Calculated properties

MnCu3N (P4/mmm); DFT (LDA) (remark: not the ground state); magnetic moment: 3.09 μB/formula unit